According to r²SCAN, YSrBaSbO6 (P222) has a conventional cell volume (40 atoms) of 583.2 Å³. According to HISS, Ca3TaO4 (P2/c) has a conventional cell volume (16 atoms) of 198.8 Å³. According to GGA-PBEsol, In3AlP3As (P3m1) has a conventional cell volume (8 atoms) of 197.9 Å³. According to r²SCAN, ordered Cs0.5Na0.5MnAs (P4/nmm) has a conventional cell volume of 300.5 Å³ and a number of atoms in the cell of 12. According to r²SCAN, IrSmBa (Pnma) has a conventional cell volume (Z = 4) of 355.2 Å³ and a volume per atom of 29.60 Å³. At the AM05 level, rock-salt KBr (Fm-3m) shows a conventional cell volume of 296.2 Å³ and a number of formula units Z of 4. At the PBE+D3 level, NaTlSb2Te4 (C2/m) shows a conventional cell volume (16 atoms) of 523.5 Å³. According to HSE12s+SOC, Ca2PdPtAu2Al4 (Amm2) has a conventional cell volume (Z = 2) of 392.8 Å³ and a volume per atom of 19.64 Å³. According to r²SCAN, Ir2NdGe2 (I4/mmm) has a conventional cell volume of 181.7 Å³ and a number of formula units Z of 2. According to r²SCAN, TaLiTe2 (P6_3/mmc) has a conventional cell volume (Z = 2) of 182.2 Å³. According to r²SCAN+rVV10, K2Se2 (Cmce) has a conventional cell volume (Z = 4) of 524.5 Å³. According to r²SCAN, CuPd4La2P3 (P-4m2) has a conventional cell volume of 178.7 Å³ and a number of formula units Z of 1.